Simulation summary

MACE-MPA-0 (machine-learned potential) predicts that InCuSSe (space group I2₁2₁2₁, no. 24) has a cell volume of 377.6 Å³, a number of formula units Z of 4 and a volume per atom of 23.60 Å³.
r2SCAN predicts that Ba2Pd6Zn11 (space group R-3m) has a cell volume V (hexagonal axes) of 973.0 Å³, a number of formula units Z of 3 and a volume per atom of 17.07 Å³.
optB88-vdW predicts that Hf2SiGe (space group C2/m) has a unit-cell volume of 148.9 Å³ and a number of formula units Z of 2.
MACE-MPA-0 (machine-learned potential) predicts that IrRu₃Zr₂Si₃ (space group Amm2, no. 38) has a conventional cell volume of 272.9 Å³ and a number of formula units Z of 2.
r²SCAN+U gives MoBaSi₂O₆ (space group I4/m, no. 87) a volume of the conventional unit cell (40 atoms) of 604.4 Å³ and a volume per atom of 15.11 Å³.
MACE-MPA-0 (machine-learned potential) predicts that VNbTa₂N₄ (space group P4mm, no. 99) (remark: not the ground state) has a cell volume V of 83.40 Å³ and a number of formula units Z of 1.
r²SCAN+SOC gives BaCaBiF (space group P4/nmm) a unit-cell volume of 244.3 Å³ and a number of formula units Z of 2.
r2SCAN gives NpTe (neptunium monotelluride) (space group Fm3̄m, no. 225) a conventional cell volume (8 atoms) of 247.1 Å³.
LDA gives SnGeO2 (space group P21) a unit cell volume of 123.4 Å³ and a number of formula units Z of 2.
rVV10 predicts that C6Br4F8N2O6 (space group P-1) has a unit cell volume (Z = 1) of 411.8 Å³.
r²SCAN+rVV10 gives Th₂CeCs₃Se₆ (space group C2/m, no. 12) a unit cell volume of 811.0 Å³ and a number of atoms in the cell of 24.
PBEsol gives wurtzite ZnS (space group P63mc) a unit-cell volume of 76.90 Å³ and a number of formula units Z of 2.
SevenNet-0 (machine-learned potential) gives Ti₂SrCaO₆ (space group P4/mmm, no. 123) a volume of the conventional unit cell of 120.2 Å³ and a number of formula units Z of 1.
r2SCAN predicts that HfGe₂O₆ (space group P4₂/mnm, no. 136) has a cell volume V of 187.6 Å³ and a number of atoms in the cell of 18.
PBEsol predicts that ZnSn₃Ca₂ (space group P1, no. 1) has a unit cell volume (Z = 1) of 151.8 Å³.
r²SCAN+SOC predicts that GaAg₃Sr (space group I4mm, no. 107) has a conventional cell volume of 226.6 Å³ and a number of formula units Z of 2.